DFT results

Task: estimate the r2SCAN result for orthorhombic titanium monoselenide (TiSe) in #62.
Answer: lattice vibrational entropy at 50 K 3.4 J/(mol K), lattice vibrational entropy at 100 K 16.0 J/(mol K), lattice vibrational entropy at 200 K 40.6 J/(mol K), lattice vibrational entropy at 298 K 58.4 J/(mol K), lattice vibrational entropy at 600 K 91.8 J/(mol K) and lattice vibrational entropy at 1000 K 117.0 J/(mol K)

Task: estimate the r2SCAN result for tetragonal HfAu2Zn in #123.
Answer: E above hull 70 meV atom⁻¹, cohesion energy 4.07 eV/atom, D(E_F) 0.43 per eV per atom, γ_bare 4.04 mJ/(mol K²), D_calc 15.22 g/cm³ and ΔE_f with SOC -0.419 eV/atom

Q: What does r2SCAN+rVV10 give for KAmPo2 in R-3m?
A: The E above hull is 9 meV atom⁻¹, the cohesion energy is 3.28 eV/atom, the D(E_F) is 0.82 per eV per atom, the γ_bare is 7.72 mJ/(mol K²), the D_calc is 7.44 g/cm³ and the ΔE_f with SOC is -1.129 eV/atom.

Q: What does r2SCAN give for C14 Laves phase SmRu2?
A: The D(E_F) is 0.97 per eV per atom, the γ_bare is 6.90 mJ/(mol K²), the D_calc is 10.78 g/cm³ and the μ_net without 4f moments is 0.00 μB per formula unit.

Task: estimate the r2SCAN result for tetragonal MoCo2Ru in #123.
Answer: E above hull 136 meV atom⁻¹, cohesion energy 5.23 eV/atom, D(E_F) 0.60 per eV per atom, γ_bare 5.60 mJ/(mol K²) and D_calc 10.45 g/cm³

Task: estimate the r2SCAN result for orthorhombic Sc2Zn3Ge in #25.
Answer: E above hull 78 meV atom⁻¹, cohesion energy 3.22 eV/atom, D(E_F) 0.58 per eV per atom, γ_bare 8.22 mJ/(mol K²) and D_calc 5.79 g/cm³

Task: estimate the PBEsol+DMFT result for monoclinic TaTi2S2Se4 in #8.
Answer: Sommerfeld coefficient 11.448 mJ/(mol K²)

Task: estimate the r2SCAN result for hexagonal ScPdAs in #186.
Answer: E above hull 77 meV atom⁻¹, cohesion energy 4.80 eV/atom, D(E_F) 0.03 per eV per atom, γ_bare 0.21 mJ/(mol K²) and D_calc 7.07 g/cm³

Q: What does r2SCAN give for orthorhombic SrYRh6B4 in #47?
A: The E above hull is 22 meV atom⁻¹, the cohesion energy is 5.96 eV/atom, the D(E_F) is 0.33 per eV per atom, the γ_bare is 9.4 mJ/(mol K²) and the D_calc is 8.73 g/cm³.

Task: estimate the r2SCAN result for Mo72Al28 glass (remark: a learned potential made the glass; some cells are partly ordered).
Answer: total DOS at the Fermi level 0.65 per eV per atom and bare band specific-heat coefficient γ_b 1.8 ×10⁻⁴ k_B/K per atom

Q: What does r2SCAN give for Ca2Ni3CuAs4 in P-4m2?
A: The E above hull is 12 meV atom⁻¹, the cohesion energy is 4.04 eV/atom, the D(E_F) is 0.35 per eV per atom, the γ_bare is 8.3 mJ/(mol K²) and the D_calc is 6.24 g/cm³.

Q: What does r2SCAN give for monoclinic Ta3Mo8 in #12?
A: The E above hull is 6 meV atom⁻¹, the cohesion energy is 6.41 eV/atom, the D(E_F) is 0.47 per eV per atom, the γ_bare is 12.1 mJ/(mol K²), the D_calc is 12.22 g/cm³ and the ΔE_f with SOC is -0.149 eV/atom.

Q: What does r2SCAN give for monoclinic BaAgScS3 in #11?
A: The lattice vibrational entropy at 50 K is 27.6 J/(mol K), the lattice vibrational entropy at 100 K is 75.0 J/(mol K), the lattice vibrational entropy at 200 K is 153.6 J/(mol K), the lattice vibrational entropy at 298 K is 207.6 J/(mol K), the lattice vibrational entropy at 600 K is 309.0 J/(mol K) and the lattice vibrational entropy at 1000 K is 384.6 J/(mol K).

Task: estimate the a learned potential, harmonic, at constant volume, without any electrons' part, on a structure that the potential relaxed and DFT didn't result for tetragonal NaCa2Ga2N2F in #139.
Answer: constant-volume heat capacity C_V at 298 K (MLIP, harmonic approximation) 172.8 J/(mol K)

Task: estimate the r2SCAN+rVV10 result for glassy Al₀.₆₁Mg₀.₁₇B₀.₁₄Si₀.₀₈OxNy (N/(N+O) = 0.12) (remark: a learned potential made the glass).
Answer: vibrational entropy at room temperature 1.60 k_B per atom and vibrational zero-point energy 96.2 meV atom⁻¹

Task: estimate the r2SCAN+rVV10 result for HfSnS3 in Pnma.
Answer: C_v(50 K) 36.5 J/(mol K), C_v(100 K) 70.5 J/(mol K), C_v(200 K) 104.0 J/(mol K), C_v(298 K) 114.5 J/(mol K), C_v(600 K) 122.0 J/(mol K) and C_v(1000 K) 123.5 J/(mol K)

Q: What does r2SCAN give for monoclinic AuInP2 in #12?
A: The E above hull is 84 meV atom⁻¹, the cohesion energy is 3.33 eV/atom, the D(E_F) is 0.20 per eV per atom, the γ_bare is 1.84 mJ/(mol K²), the D_calc is 7.54 g/cm³ and the ΔE_f with SOC is -0.192 eV/atom.

Task: estimate the r2SCAN+rVV10 result for amorphous C38Si37H25 (1.793 g/cc) (remark: a learned potential made the glass).
Answer: vibrational entropy at room temperature 1.100 k_B per atom and vibrational zero-point energy 140 meV atom⁻¹

Task: estimate the PBEsol result for tetragonal InAl2P3 in #119.
Answer: lowest zone-center optical phonon frequency (negative if imaginary) 84.28 cm-1, isotropically averaged linear thermal expansion coefficient (TEC) at room temperature 3.411 ppm/°C, Grüneisen constant γ at room temperature 0.506, constant-pressure heat capacity at room temperature 128.34 J/(mol K) and S at 298.15 K 149.46 J/(mol K)

Q: What does r2SCAN give for tetragonal Ba2Ag3AuSn4 in #115?
A: The E above hull is 27 meV atom⁻¹, the cohesion energy is 3.37 eV/atom, the D(E_F) is 0.45 per eV per atom, the γ_bare is 10.7 mJ/(mol K²), the D_calc is 7.89 g/cm³ and the ΔE_f with SOC is -0.461 eV/atom.

Task: estimate the r2SCAN result for cubic ScCo2Sb in #225.
Answer: E above hull 144 meV atom⁻¹, cohesion energy 4.42 eV/atom, D(E_F) 0.16 per eV per atom, γ_bare 1.48 mJ/(mol K²), D_calc 8.00 g/cm³ and ΔE_f with SOC -0.412 eV/atom

Task: estimate the PBEsol+DMFT result for cubic CrFeCoGa in #216.
Answer: Sommerfeld coefficient 67.96 mJ/(mol K²)

Task: estimate the r2SCAN, quasi-harmonic to first order, at constant pressure, with the electrons' part, if any result for tetragonal Cd3BeS4 in #121.
Answer: C_P (r²SCAN, T = 300 K) 177.6 J/(mol K)

Task: estimate the r2SCAN+rVV10 result for orthorhombic CsZnSbTe3 in #63.
Answer: E above hull 0.0 meV atom⁻¹, cohesion energy 2.75 eV/atom, D(E_F) 0.03 per eV per atom, γ_bare 0.48 mJ/(mol K²), D_calc 5.53 g/cm³ and ΔE_f with SOC -0.614 eV/atom